{"compound": "Co2 Ge1 O5", "space_group": "C2/c, no. 15", "method": "r2SCAN+U", "net magnetisation per formula unit [Bohr magnetons]": 0.00}
{"compound": "PrCuAl3", "space_group": "I4mm", "method": "DFT (PBEsol)", "remark": "other calculations of this phase find no net moment", "net magnetisation per formula unit [Bohr magnetons]": 2.12}
{"compound": "Ag1 B2 K1 La1 Na1 O6", "space_group": "P2₁/c, no. 14", "method": "r2SCAN meta-GGA", "net magnetisation per formula unit [Bohr magnetons]": 0.00}
{"compound": "RbNbF₆ (rubidium hexafluoroniobate(V))", "space_group": "R3̄, no. 148", "method": "r2SCAN meta-GGA", "net magnetisation per formula unit [Bohr magnetons]": 0.00}
{"compound": "L12 NbZn₃", "space_group": "Pm3̄m, no. 221", "method": "r2SCAN meta-GGA", "net magnetisation per formula unit [Bohr magnetons]": 0.00}
{"compound": "Mg1 S2 Zn1", "space_group": "P6₃mc, no. 186", "method": "r2SCAN meta-GGA", "net magnetisation per formula unit [Bohr magnetons]": 0.00}
{"compound": "Nb1 Sn2 Te6", "space_group": "P2/m, no. 10", "method": "r2SCAN+rVV10", "net magnetisation per formula unit [Bohr magnetons]": 0.00}
{"compound": "Ti2B3", "space_group": "Cmcm", "method": "r2SCAN meta-GGA", "net magnetisation per formula unit [Bohr magnetons]": 0.00}
{"compound": "CoNi2Pd", "space_group": "P3m1", "method": "DFT (PBEsol)", "remark": "another spin order may be lower", "net magnetisation per formula unit [Bohr magnetons]": 3.42}
{"compound": "Ca3Pd3Hg", "space_group": "Cmcm", "method": "r2SCAN meta-GGA", "net magnetisation per formula unit [Bohr magnetons]": 0.00}
{"compound": "Bi1 Nb1 Ta2", "space_group": "P4/nmm, no. 129", "method": "r2SCAN meta-GGA", "net magnetisation per formula unit [Bohr magnetons]": 0.00}
{"compound": "As2 Co2 Cs1", "space_group": "P3̄m1, no. 164", "method": "r2SCAN meta-GGA", "net magnetisation per formula unit [Bohr magnetons]": 0.00}
{"compound": "Pd6 Zn1", "space_group": "R3̄m, no. 166", "method": "r2SCAN meta-GGA", "net magnetisation per formula unit [Bohr magnetons]": 0.00}
{"compound": "Ba16 Cu15 K1 O24", "space_group": "Cm, no. 8", "method": "r2SCANh", "net magnetisation per formula unit [Bohr magnetons]": 0.00}
{"compound": "Mg3 Mn4 O7", "space_group": "Immm, no. 71", "method": "r2SCAN+U", "net magnetisation per formula unit [Bohr magnetons]": 0.00}
{"compound": "Cl3 Cr1 H4 N1", "space_group": "Cc, no. 9", "method": "HSE06+D3", "net magnetisation per formula unit [Bohr magnetons]": 0.00}